Compound	Symmetry	System	Method	Remark	Surface energy γ [J m⁻²]
Fe₅Ir₃	Cmmm, no. 65	(001) slab	r²SCAN	-	2.46
BeCu2I4	I-42m	(101) surface, 5.3 Å film	r²SCAN	-	0.12
Rh₄Zn₂AlSn	P4/mmm, no. 123	(101) slab, a half layer of Zn termination above 2 Rh	r²SCAN	-	2.04
TbNiIn2	Cmcm	(112) surface, no spin	r²SCAN+rVV10	-	1.34
Ti₅Se₄	I4/m, no. 87	(110) slab, 13.6 Å film	HSE03	doubtful: it includes the strain energy of another functional's geometry	0.54
Sc₅BSe₄	I4/m, no. 87	(110) slab, Se termination above Sc	r²SCAN	-	0.74
CaHgSn₂P₄	I-4, no. 82	(100) slab	r²SCAN+rVV10	-	0.65
Zn₃Ga₂O₆	R3m, no. 160	(10-11) slab	r²SCAN	-	1.13
Mg₄MnNbN₆	C2, no. 5	(10-1) slab	r²SCAN	-	1.05
AgCu₂Al₂	P4/mbm, no. 127	(100) slab, 10.7 Å film	GGA-PBEsol	-	1.28
Ta2Co3Ga	P63/mmc	(11-22) surface	r²SCAN	-	2.61
Pd₃HgPbSe₂	R-3m, no. 166	(0001) slab	r²SCAN	-	0.30